Simulation summary

NbRhSb in Pnma, orthorhombic | r2SCAN | ρ: 9.87 g/cm³ | decomposition energy (negative if stable): 221 meV per atom | E_coh per atom: 5.19 eV atom⁻¹ | density of states at the Fermi level: 0.30 per eV per atom
Pt₂CoNiAl₆ in Pm, monoclinic, +1.5% (001) biaxial strain | PET-OMat-S (machine-learned potential) | strain-induced change in total energy: 5.116 meV per atom | half-trace of the in-plane stress tensor (compression negative): 3.554 GPa
MnAlO₃ in P-1, triclinic | r2SCAN+U | elastic stiffness constant C24: 26.0 GPa | elastic stiffness constant C25: 14.7 GPa | elastic stiffness constant C26: 10.0 GPa | elastic stiffness constant C34: 38.5 GPa | elastic stiffness constant C35: -29.1 GPa | elastic stiffness constant C36: 12.2 GPa
ScHfO in P4/nmm, tetragonal | r2SCAN | calculated band gap: 0.00 eV
CaP₂O₆N₂H₆ in P2₁/c, monoclinic | HSE06 | calculated smallest direct gap: 7.45 eV
Ca₃PdP₂ in Pnma, orthorhombic | r2SCAN | average volume per atom: 22.6 Å3/atom
Cu₂HgSiSe₃S in Cm, monoclinic | r2SCAN | linear pressure coefficient of Eg: 35.2 meV/GPa | calculated band gap volume deformation potential: -2.43 eV | calculated direct-gap volume deformation potential aV: -2.43 eV | B: 69.0 GPa
GaP₀.₂₄₄Sb₀.₇₅₆ in F-43m, cubic, substitutionally disordered alloy | HSE06 | energy separation between the VBM and the lowest conduction band at the L point: 1.18 eV | band gap from the valence band maximum to the conduction band edge near k = (0.35, 0.35, 0.35): 1.33 eV | band gap from the valence band maximum to the conduction band edge near k = (0.85, 0, 0): 1.43 eV